C34H44 (P-1, no. 2), at 4.5 GPa / GW (G₀W₀@r2SCAN) / theoretical bandgap energy: 2.73 eV